Simulation summary

compound & space group & system & method & remark & result & expt. \\
\hline
CFN & Imm2 & at a pressure of 1 GPa & r2SCAN+D3(BJ) & - & lattice parameter c 5.239 angstrom; ρ$_{calc}$ 1.729 g cm⁻³; average nearest-neighbour interatomic distance 1.186 angstrom; shortest N nearest-neighbour distance 1.155 angstrom; maximum first-shell bond length around nitrogen 1.155 angstrom; dilatation ΔV/V -9.657 % & - \\
ordered Hf$_{0.5}$Zr$_{0.5}$S$_{1.5}$Se$_{0.5}$ & Pm & +1% axial strain in the [001] direction & HSE06+D3 & - & maximum first-shell bond length around sulfur 2.568 angstrom; average lateral strain -0.187 % & - \\
WCd6 & Fm-3m & - & PBEsol & - & mean density of states in a window of roughly ±0.2 eV centred on E$_{F}$ 0.603 states/eV per atom; G$_{H}$ 39.98 GPa; Young's modulus (Voigt–Reuss–Hill average) 104.5 GPa; second-order elastic constant C$_{11}$ 122.5 GPa; second-order elastic constant C$_{12}$ 74.01 GPa; second-order elastic constant C$_{44}$ 55.94 GPa & - \\
Ca$_{3}$Pt$_{4}$Ga$_{2}$ & C2/m & - & r2SCAN & - & resistivity–mean free path product along the worst axis 48.0 ×10⁻¹⁶ Ω m² & - \\
La$_{4}$RhGa$_{3}$ & Pmm2 & - & r2SCAN & - & partial DOS of La 5d states at E$_{F}$ per eV and La atom 0.94; partial DOS of La 4f states at E$_{F}$ per eV and La atom 0.099; partial DOS of Rh 4d states at E$_{F}$ per eV and Rh atom 0.31; partial DOS of Ga 4s states at E$_{F}$ per eV and Ga atom 0.022; partial DOS of Ga 4p states at E$_{F}$ per eV and Ga atom 0.57 & - \\
DyAl$_{2}$Si$_{2}$ & P-3m1 & - & r2SCAN & - & σ$_{abs}$/V for a small spherical nanoparticle in water at λ = 400–700 nm 12 μm²/μm³; σ$_{abs}$/V for a small spherical nanoparticle in water at λ = 700–1350 nm 6.9 μm²/μm³ & - \\
alpha-MnTe & P63/mmc & - & r2SCAN shifted to the HSE06 gap & - & n(0) 3.27; electronic part of the relative permittivity (ε$_{el}$) 10.7; refractive index at a wavelength of 589 nm 4.02; birefringence in the long-wavelength limit 0.032; birefringence value (Δn) at λ = 589 nm 0.054; E$_{onset}$ (direct absorption, α = 1/μm) 2.20 eV & refractive index 3.26 (at 589 nm), electronic permittivity 11.5 (hexagonal, single crystal, 300 K, unpolarised light, Kramers-Kronig of IR reflectance) \\
phosphorene monolayer contacted by TaN(100) & - & - & r2SCAN+rVV10 & the sheet didn't stay whole & out-of-plane spacing between the 2D layer and the electrode 2.50 angstrom; contact work function 3.11 eV; sheet-induced vacuum level shift 1.22 eV & - \\
PCl5 & P4/nmm & (101) surface & r2SCAN+rVV10 & perhaps lowered by a distortion & E$_{surf}$ 0.2 J m-2 & - \\
CrTeSe & C2/m & - & r2SCAN+rVV10 & - & average volume of chromium atoms by Bader partitioning 11.0 Å^3; average volume of tellurium atoms by Bader partitioning 32.5 Å^3; average volume of selenium atoms by Bader partitioning 28.4 Å^3 & - \\
BaZnTiSe$_{4}$ & - & slab cut parallel to the (100) plane, ca. 12 Å thick, in the ordered crystal's own setting & WC & - & theoretical bandgap 1.7 eV & - \\
Sr$_{2}$AgHg & Amm2 & - & r2SCAN & - & EFG V$_{zz}$ (Ag) 5.38 ×10²¹ V/m²; electric field gradient asymmetry η at the silver nucleus 0.68 & - \\
Ta$_{4}$Zn$_{5}$ & I4/mmm & - & r2SCAN & metallic, and in good metals electrons carry most of the heat & bulk/shear modulus ratio 1.99; longitudinal speed of sound 4.52 km s⁻¹; shear sound velocity 2.48 km s⁻¹; average acoustic velocity 2.76 km s⁻¹; θ$_{Debye}$ 327 K; κ$_{min}$ 0.83 W/m-K & - \\
CsMoHP2O9 & P21/c & - & r2SCAN & - & absolute value of eQV_zz/h at the molybdenum nucleus 4.41 MHz; frequency of the uppermost Mo NQR line 1.18 MHz; EFG V$_{zz}$ (H) 2.17 ×10²¹ V/m²; electric field gradient asymmetry η at the hydrogen nucleus 0.15; absolute value of eQV_zz/h at the hydrogen nucleus 0.150 MHz; frequency of the uppermost H NQR line 0.118 MHz & - \\
Rh$_{6}$Sn$_{4}$B & P6$_{3}$/mmc & - & r2SCAN & has imaginary modes; without LO-TO splitting & highest-frequency Γ mode without LO–TO splitting 641 cm⁻¹ & - \\
Nb$_{2}$Ru & P-3m1 & - & r2SCAN & - & interband contribution to ε$_{2}$ at 0.5 eV 40; interband contribution to ε$_{2}$ at 0.75 eV 51; interband contribution to ε$_{2}$ at 1 eV 50; interband contribution to ε$_{2}$ at 1.25 eV 52; interband contribution to ε$_{2}$ at 1.5 eV 58; interband contribution to ε$_{2}$ at 2 eV 43 & - \\